Calculated properties

Compound  Symmetry  System  Theory  Result
RbVBr6  F-43m  on the lattice of CsVBr6  HSEsol  calculated smallest direct gap 1.419 eV; median of the energy distribution of optical transitions 3.645 eV
triclinic C6H10Cl4N4Pd  P-1, no. 2  -  r²SCAN+rVV10  calculated smallest direct gap 2.169 eV
Li3ClI2  Imm2  +0.75% biaxial strain in the (001) plane  HSE12s  calculated smallest direct gap 5.295 eV
monoclinic Mg2SnSi2O8  C2/m, no. 12  -  mBJ  calculated smallest direct gap 5.979 eV
Al4SeS3  Cm  -  r²SCAN0  calculated smallest direct gap 2.876 eV
hexagonal Al5C3N  P63mc, no. 186  biaxially strained by -2% in the (0001) plane  DFT-HSE06  calculated smallest direct gap 2.576 eV
trigonal Pb5HgS3Te3  P3m1, no. 156  -  evGW0@r²SCAN  calculated smallest direct gap 1.047 eV; median of the energy distribution of optical transitions 2.622 eV
trigonal Mg5ZnO6  P-3m1, no. 164  (0001)-plane biaxial strain: +2.25%, cell clamped out of plane  MS-PBEl  calculated smallest direct gap 3.664 eV
tetragonal MgHg2ZnTe4  P-4m2, no. 115  same cell size and shape as CdHg2ZnTe4  DFT-HSE06  calculated smallest direct gap 1.080 eV
triclinic CuAlCOCl4  P-1, no. 2  -  DFT (LDA)  calculated smallest direct gap 3.648 eV
orthorhombic LaTaO4  Pbca, no. 61  -  DFT-HSE06  calculated smallest direct gap 4.141 eV; hole effective mass (harmonic mean over directions) 0.939 m₀
Al3InP3As  Pmm2  -  DFT-HSE06  calculated smallest direct gap 2.251 eV